Calculated properties

Compound  Space group  Method  Result
Ca₂AgCuO₄  Cmce  DFT (r2SCAN)  unit cell volume (Z = 4) 408.0 Å³
C20H14Br4N6O6  P-1  r2SCAN+rVV10  unit cell volume 563.5 Å³; number of atoms in the cell 50; volume per atom 11.27 Å³
Ge₂TeS₃  Cmm2  r2SCAN+rVV10  unit cell volume 307.7 Å³; number of formula units Z 2
Be₄P₂BrCl  I4̄2m  r2SCAN+rVV10  unit cell volume (16 atoms) 265.6 Å³; volume per atom 16.60 Å³
NaRhSSe  R3m  PET-MAD-S 1.6 (machine-learned potential)  conventional cell volume (hexagonal axes, Z = 3) 231.8 Å³; volume per atom 19.32 Å³
Ti2CoP2  P63/mmc  DFT (PBE)  volume of the unit cell (10 atoms) 137.1 Å³
Fe₂CuNi  P3m1  MACE-MPA-0 (machine-learned potential)  unit-cell volume (4 atoms) 47.39 Å³
SrAu₄Zn  P6̄m2  r2SCAN+rVV10  unit cell volume 123.0 Å³; number of atoms in the cell 6
Mg2Hg2TeSe3  Fmm2  PET-MAD-S 1.6 (machine-learned potential)  conventional cell volume 945.9 Å³; number of formula units Z 4
K2NiSn2O6  C2221  PBE+U  unit-cell volume (44 atoms) 835.1 Å³
CsCd₄As₃  R3̄m  PET-OMAD-S (machine-learned potential)  cell volume (hexagonal axes) 656.7 Å³; number of formula units Z 3
Ba₄Ta₄O₁₁  P4/mmm  DFT (r2SCAN)  unit cell volume 273.0 Å³; number of formula units Z 1
CI₃F₃Ge  C2/m  r2SCAN+D3(BJ)  volume of the conventional unit cell (Z = 4) 969.9 Å³
NpGa₂  P6/mmm  DFT (PBEsol)  unit cell volume (3 atoms) 53.65 Å³
C5H6N4O5  P21/c  r2SCAN+rVV10  unit cell volume 723.2 Å³; number of atoms in the cell 80
Ta₃C₂  R3̄c  DFT (PBEsol)  conventional cell volume (hexagonal axes) 378.9 Å³; number of atoms in the cell 30
MnPt₂Zn  I4/mmm  DFT (PBE)  unit cell volume 117.2 Å³; number of formula units Z 2
NbNiSi  Pnma  DFT (r2SCAN)  unit cell volume (12 atoms) 160.5 Å³
CdPb₄SeTe₄  Imm2  SevenNet-l3i5 (machine-learned potential)  cell volume 680.2 Å³; number of formula units Z 2
LiPaAsN  P4/nmm  DFT (r2SCAN)  unit-cell volume (8 atoms) 132.6 Å³
Sb₂PS₂  C2/m  HSE06+D3(BJ)  unit cell volume (20 atoms) 431.6 Å³
zinc blende CdTe  F4̄3m  PET-OMat-S (machine-learned potential)  unit cell volume 291.1 Å³; number of atoms in the cell 8
CS₂  Cmce  rVV10  volume of the conventional unit cell (12 atoms) 295.1 Å³
NaInTe₂  I4/mcm  r2SCAN+rVV10  unit cell volume 493.4 Å³; number of atoms in the cell 16; volume per atom 30.84 Å³
In₂GaAlS₆  P6̄m2  SevenNet-0 (machine-learned potential)  volume of the conventional unit cell (10 atoms) 215.6 Å³
Mn₃NiF₈  P4̄2m  DFT (PBEsol)  unit cell volume 137.3 Å³; number of atoms in the cell 12
ZrTa₂Os₂Ir  Cmmm  DFT (r2SCAN)  unit cell volume (12 atoms) 198.1 Å³
CdPSeS₂  C2/m  PBEsol+D3(BJ)  cell volume (Z = 4) 427.7 Å³
MgZnO₂  Pmc2₁  DFT (PBEsol)  unit cell volume (8 atoms) 94.84 Å³; volume per atom 11.85 Å³
Al₃BC  P6₃cm  DFT (r2SCAN)  volume of the unit cell (30 atoms) 361.5 Å³; volume per atom 12.05 Å³
Rb₂Co₃F₈  C2/m  r2SCAN+U  volume of the conventional unit cell 427.4 Å³; number of atoms in the cell 26
Tl₃OAt  P6₃/mmc  r2SCAN+D4  unit cell volume (10 atoms) 299.8 Å³